DFT results

monoclinic Si₂Te₃ in Cm, No. 8, temperature: 300 / r2SCAN+rVV10 / c-axis lattice thermal conductivity at 300 K from the Boltzmann transport equation with r2SCAN 0.37 W/m·K
tetragonal InRuNi₂C in P4/mmm, No. 123 / GGA-PBEsol / bulk elastic modulus 230 GPa
triclinic KHSeO₃ in P1̄, No. 2 / r²SCAN / root mean square displacement (RMSD) of K along the crystallographic a axis at 298 K 0.145 angstrom / rms displacement of K along the b axis at 298 K 0.141 angstrom / rms thermal displacement of K atoms parallel to c at 298 K 0.141 angstrom / root mean square displacement (RMSD) of H along the crystallographic a axis at 298 K 0.195 angstrom / rms displacement of H along the b axis at 298 K 0.169 angstrom / rms thermal displacement of H atoms parallel to c at 298 K 0.169 angstrom
tetragonal Er₂CoRu₃Ge₄ in P4̄m2, No. 115 / PBEsol+DMFT at 600 K with a fixed double counting, paramagnetic (remark: 4f levels left out; 4f moments left out) / DMFT gap in the paramagnetic phase 0.0 eV / correlation-induced mass enhancement calculated with DMFT 1.14 / DMFT electronic specific heat coefficient per formula unit 13.6 mJ/(mol K²) / DMFT local moment μ_loc (instantaneous) 1.451 μB / DMFT local moment m_loc on long timescales 0.10 μB